Calculated properties

With r2SCAN, we obtain for monoclinic barium thiocyanate (Ba(SCN)2) in C2/m a cell volume V of 628.0 Å³ and a number of formula units Z of 4.
With PBEsol, we obtain for hexagonal Ge1 Ti1 W1 in P-62m a unit cell volume (Z = 3) of 138.9 Å³.
Calculations on orthorhombic Ba1 Cu4 K1 Na1 O8 in Fmm2 with r2SCAN+U yield a volume of the conventional unit cell of 877.8 Å³, a number of formula units Z of 4 and a volume per atom of 14.63 Å³.
With r2SCAN, we obtain for AgLi2IrH6 in P-3m1 a volume of the conventional unit cell of 106.1 Å³, a number of atoms in the cell of 10 and a volume per atom of 10.61 Å³.
With r2SCAN+U, we obtain for monoclinic Na2Co2TeO6 a volume of the conventional unit cell of 264.0 Å³, a number of atoms in the cell of 22 and a volume per atom of 12.00 Å³.
With PBEsol, we obtain for orthorhombic Al1 As1 Ga2 P2 in Imm2 a volume of the unit cell (Z = 2) of 252.3 Å³.
With PBE+D3, we obtain for chalcopyrite magnesium silicon nitride a unit-cell volume (16 atoms) of 171.8 Å³.
Calculations on orthorhombic Ba1 Cd3 O4 in Cmmm with r2SCAN yield a unit cell volume (16 atoms) of 239.3 Å³ and a volume per atom of 14.96 Å³.
Calculations on PdTe2 in P-3m1 with r2SCAN yield a unit-cell volume of 75.35 Å³ and a number of atoms in the cell of 3.
With HSEsol, we obtain for Be2In3Al2Si2N9 in Pna21 a cell volume of 759.6 Å³ and a number of formula units Z of 4.
With optB88-vdW, we obtain for rock salt strontium selenide a cell volume V of 245.4 Å³, a number of formula units Z of 4 and a volume per atom of 30.68 Å³.
With PBE, we obtain for HfSn3O8 in Cmmm a unit cell volume (24 atoms) of 303.8 Å³ and a volume per atom of 12.66 Å³.